According to DFT-PBEsol, hexagonal MgCo6P4 (space group No. 187) has a unit cell volume of 121.1 Å³, a number of atoms in the cell of 11 and a volume per atom of 11.01 Å³.
According to DFT-r2SCAN, LaMg2Pd (space group Cmcm) has a conventional cell volume of 380.6 Å³, a number of formula units Z of 4 and a volume per atom of 23.79 Å³.
At the PET-OMAD-S (machine-learned potential) level, Nb5WSn2 (space group P-4m2) shows a conventional cell volume of 142.9 Å³ and a number of formula units Z of 1.
According to DFT-PBEsol, antiperovskite Lu3AlC (space group Pm-3m) has a unit cell volume of 103.0 Å³ and a number of formula units Z of 1.
According to DFT-PBEsol, Mg4Sc3Ag (space group Im-3m) has a unit cell volume (16 atoms) of 344.8 Å³ and a volume per atom of 21.55 Å³.
According to PET-OMat-S (machine-learned potential), cubic BeO2 (space group No. 205) has a volume of the conventional unit cell (12 atoms) of 80.67 Å³.
According to r²SCAN+rVV10, Tl2YInCl6 (space group R3) has a cell volume (hexagonal axes) of 911.7 Å³ and a number of atoms in the cell of 30.
At the DFT-HSE06 level, hexagonal LaZnSi (space group No. 194) shows a unit cell volume of 135.5 Å³ and a number of atoms in the cell of 6.
According to DFT (LDA), Ba2CaMgZn2Se6 (space group C2/m) has a cell volume V (Z = 2) of 590.8 Å³ and a volume per atom of 24.62 Å³.
According to SG4, tetragonal CeIr2B2C (space group No. 139) has a unit cell volume (Z = 2) of 149.5 Å³.
At the r²SCAN+rVV10 level, tetragonal TlAgI2 (space group No. 140) shows a volume of the unit cell of 529.6 Å³ and a number of atoms in the cell of 16.
According to DFT-HSE06, tetragonal WO3 (space group No. 113) has a volume of the unit cell of 221.8 Å³, a number of formula units Z of 4 and a volume per atom of 13.86 Å³.